Calculated properties

Q: What does WC give for Ta6FeBi2 (P-62m)?
A: The unit cell volume is 167.0 Å³ and the number of formula units Z is 1.

Q: What does HSE06 give for NaBO$_{2}$ (No. 167)?
A: The unit cell volume (hexagonal axes, 72 atoms) is 794.2 Å³.